Simulation summary

| compound | symmetry | case | theory | remark | result | expt. |
|---|---|---|---|---|---|---|
| SiTe (silicon monotelluride) | Cmc21 | - | r²SCAN+rVV10 | - | average on-site harmonic force constant for silicon 193 N/m; average on-site harmonic force constant for tellurium 111 N/m | - |
| Ge2Ir | Pnnm | - | r²SCAN | - | real part of the dielectric function at 633 nm 7.0; absorptive part ε2 of the complex permittivity for 633 nm light 9.5 | - |
| AlMoNTi | P-6m2 | - | MS2 | - | mean density of states in a window of roughly ±0.2 eV centred on EF 0.504 states/eV per atom | - |
| B3CoHf | Cmcm | - | r²SCAN | - | principal EFG component Vzz at the Hf site -6.65 ×10²¹ V/m²; EFG asymmetry (Hf) 0.84; magnitude of the Hf quadrupole coupling constant 542 MHz; highest-frequency Hf NQR line 107 MHz; principal EFG component Vzz at the Co site 2.51 ×10²¹ V/m²; EFG asymmetry (Co) 0.73 | - |
| CoAsS | Pca21 | - | HSE06 | - | theoretical lowest direct bandgap 2.10 eV; theoretical Eg^SOC 1.75 eV | band gap = 0.75 eV (cobaltite, 298 K) |
| As2O6Tl | P-31m | n-type conduction | r²SCAN + SOC | - | S (300 K, doping 1e+18 cm⁻³) -333 μV K⁻¹; S (300 K, doping 1e+19 cm⁻³) -152 μV K⁻¹; S (300 K, doping 1e+20 cm⁻³) -42 μV K⁻¹ | - |
| RuZr5 | C2/m | - | r²SCAN | - | elastic stiffness C11 185 GPa; elastic stiffness C12 75.5 GPa; elastic stiffness C13 68.6 GPa; elastic stiffness C22 184 GPa; elastic stiffness C23 59.1 GPa; elastic stiffness C33 156 GPa | - |
| alpha-sodium cobalt oxide (11-20) surface | - | d_slab = 4.3 Å | r²SCAN | doubtful: the run may have ended in a false, metastable or unconverged electronic or spin state | surface ionization energy 4.57 eV | - |
| O6PuScSr | P-31c | - | r²SCAN+U | - | μ0M 0.085 T | - |
| SrGa2O4 (strontium gallate) | P21/c | Ga_Sr, Wyckoff position 4e at (0.46, 0.74, 0.15) | HSE06 | - | charge-state transition level (0/+1) referenced to the VBM 3.56 eV; donor ionization energy (0/+1) 1.38 eV; acceptor ionization energy (-1/0) 3.66 eV; charge-state transition level (-1/0) under the CBM 1.28 eV | - |
| Au2Sn2Sr | P4/nmm | Vac_Sn×, Wyck. 2b, frac. coords. 0.75 0.25 0.5, Sn-rich environment | r²SCAN | - | energy of formation 0.62 eV | - |
| AgF (argentous fluoride) | Pm-3m | - | r²SCAN+rVV10 | - | enthalpy of formation -1.17 eV atom⁻¹ | AgF (Fm-3m): formation enthalpy = -50 kcal/mol |
| hexagonal tricobalt nitride | - | -2.25% (11-20) biaxial strain, out-of-plane dimension fixed | HISS | doubtful: the cell isn't fully relaxed | mean density of states in a window of roughly ±0.2 eV centred on EF 0.036 states/eV per atom; spin polarization ratio near the Fermi energy -81.37 %; largest atomic spin magnetic moment 1.986 μB; elastic strain energy -61.74 meV atom⁻¹; mean in-plane stress σ∥ (positive = tensile) 0.887 GPa | - |
| BaAl2O4 | Ama2 | electrons | r²SCAN + SOC | - | maximum PF/τ at 300 K 2.8 ×10¹⁰ W/(m K² s); maximum PF/τ at 600 K 7.8 ×10¹⁰ W/(m K² s); maximum PF/τ at 900 K 14 ×10¹⁰ W/(m K² s) | - |
| NaOsF8 | P4/nmm | - | r²SCAN | - | magnetic moment per atom 0.00 μB per atom | - |
| Si (elemental silicon) | - | As_Si–Zn_Si pair | HSE06 | - | association energy for Fermi energy at the valence band edge (energy cost of separating the pair) 0.71 eV; association energy for Fermi energy at mid-gap (energy cost of separating the pair) 1.27 eV; association energy for Fermi energy at the conduction band edge (energy cost of separating the pair) 1.32 eV; association energy for neutral defects (energy cost of separating the pair) 1.84 eV | - |